Computed values

We ran LDA on orthorhombic InGa2Al2As5 [Imm2, #44] and found that its cell volume is 465.2 Å³ and its number of formula units Z is 2.

We ran PBEsol on trigonal Cs2LiMnI6 [P-3m1, #164] and found that its cell volume (10 atoms) is 371.5 Å³.